| Formula | Space group | Functional | Result |
|---|---|---|---|
| SrIrF6 | Fm-3m | r2SCAN | nearest neighbours (Ir–F) 1.94 Å; nearest neighbours (Sr–F) 2.40 Å |
| ordered LaGa1.5Al1.5 | Pm | r2SCAN | nearest neighbours (Al–Al) 2.71 Å; nearest neighbours (Ga–Al) 2.72 Å; nearest neighbours (La–Ga) 3.18 Å |
| Fe-Ir-Pt compound FeIrPt2 | Cmmm | r2SCAN | nearest neighbours (Fe–Ir) 2.71 Å; nearest neighbours (Pt–Pt) 2.71 Å |
| Nb2Ni2GeSi | Pmc21 | r2SCAN | nearest neighbours (Ni–Si) 2.28 Å; nearest neighbours (Ni–Ge) 2.35 Å; nearest neighbours (Nb–Si) 2.63 Å |
| Mn-Au-In compound MnAu3In | P21/m | r2SCAN | nearest neighbours (Mn–Au) 2.79 Å; nearest neighbours (Au–In) 2.84 Å |
| Y-Co-Sn compound Y4CoSn | C2/c | r2SCAN | nearest neighbours (Y–Co) 2.81 Å; nearest neighbours (Y–Sn) 3.17 Å |
| terbium cobalt silicide TbCoSi3 | I4mm | r2SCAN | nearest neighbours (Co–Si) 2.20 Å; nearest neighbours (Tb–Si) 2.95 Å |
| magnesium ruthenium chloride MgRuCl6 | P-31m | r2SCAN+rVV10 | nearest neighbours (Ru–Cl) 2.34 Å; nearest neighbours (Mg–Cl) 2.48 Å |
| Ca-Au-Al compound CaAu3Al2 | Pnma | r2SCAN | nearest neighbours (Au–Al) 2.52 Å; nearest neighbours (Ca–Au) 3.12 Å |
| VP4O12 | C2/m | r2SCAN+U | nearest neighbours (P–O) 1.44 Å; nearest neighbours (V–O) 1.83 Å |
| bismuth indium sulfide BiInS2 | P3m1 | r2SCAN+rVV10 | nearest neighbours (In–S) 2.56 Å; nearest neighbours (Bi–S) 2.57 Å |
| lanthanum zinc germanide La2Zn6Ge3 | P-62m | r2SCAN | nearest neighbours (Zn–Zn) 2.49 Å; nearest neighbours (Zn–Ge) 2.53 Å; nearest neighbours (La–Ge) 3.17 Å |
| BaCu2Ge2O7 | Pnma | r2SCAN | nearest neighbours (Ge–O) 1.74 Å; nearest neighbours (Cu–O) 1.91 Å; nearest neighbours (Ba–O) 2.69 Å |
| gold niobium telluride Au3NbTe4 | P-43m | r2SCAN+rVV10 | nearest neighbours (Au–Te) 2.70 Å; nearest neighbours (Nb–Te) 2.73 Å |
| Hf3ZnN | Cmcm | r2SCAN | nearest neighbours (Hf–N) 2.24 Å; nearest neighbours (Hf–Zn) 2.77 Å |
| ZrTi2Au6 | C2/m | r2SCAN | nearest neighbours (Au–Au) 2.82 Å; nearest neighbours (Ti–Au) 2.84 Å; nearest neighbours (Zr–Au) 2.84 Å |
| thallium yttrium chromium selenide Tl3Y2CrSe6 | C2/m | r2SCAN+rVV10 | nearest neighbours (Cr–Se) 2.61 Å; nearest neighbours (Y–Se) 2.84 Å; nearest neighbours (Tl–Se) 3.23 Å |
| Mn3FeN4 | I-42m | r2SCAN | nearest neighbours (Mn–N) 1.91 Å; nearest neighbours (Fe–N) 1.93 Å |
| cesium palladium arsenide Cs2PdAs2 | Cmcm | r2SCAN+rVV10 | nearest neighbours (As–As) 2.40 Å; nearest neighbours (Pd–As) 2.51 Å; nearest neighbours (Cs–Pd) 3.49 Å; nearest neighbours (Cs–As) 3.65 Å |
| Sr-Rh-Ir-Sn compound SrRhIrSn2 | P4/nmm | r2SCAN | nearest neighbours (Ir–Sn) 2.65 Å; nearest neighbours (Rh–Sn) 2.65 Å; nearest neighbours (Sr–Sn) 3.42 Å |
| spinel CdAl2S4 | - | r2SCAN | nearest neighbours (Al–S) 2.44 Å; nearest neighbours (Cd–S) 2.49 Å |
| strontium molybdenum oxide SrMoO3 | Ibam | r2SCAN+U | nearest neighbours (Mo–O) 1.98 Å; nearest neighbours (Sr–O) 2.60 Å |
| BaNi2Sb2 | C2/m | r2SCAN | nearest neighbours (Ni–Sb) 2.50 Å; nearest neighbours (Ba–Ni) 3.34 Å |
| Ba-In-Ga compound BaIn2Ga | Amm2 | r2SCAN | nearest neighbours (Ga–Ga) 2.77 Å; nearest neighbours (In–Ga) 2.88 Å; nearest neighbours (In–In) 3.00 Å; nearest neighbours (Ba–In) 3.40 Å; nearest neighbours (Ba–Ga) 3.48 Å |